DFT results

Calculations on LiC₄PN₄F₂ (Pbcm) with DFT (r2SCAN) yield an effective mass of holes in the b direction of 6.4 m0 and an effective hole mass along the crystallographic c axis of 31 m0. With DFT (r2SCAN), we obtain for NaGdHgF6 (P3) a m* of holes parallel to the (001) plane of 5.7 m0 and an effective hole mass along the crystallographic c axis of 5.7 m0. Calculations on KFeH₄P₄O₁₄ (P-1) with r²SCAN+U+rVV10 yield a hole effective mass at 20° from [11−1] of 23 m0 and a hole mass 19° off the bc-plane normal of 38 m0. Calculations on MoO2(TeO3) (Cc) with DFT (r2SCAN) yield an effective hole mass parallel to a of 1.1 m0, an effective mass of holes in the b direction of 1.2 m0 and a hole effective mass mh* normal to the (001) plane of 6.3 m0.